Computed values

| Formula | Space group | Functional | Index of refraction for a-polarized light | n_b | n (E ∥ c) |
|---|---|---|---|---|---|
| Sr2ZnTeS5 | Cmc21 | DFT-r2SCAN | 3.181 | 2.616 | 2.638 |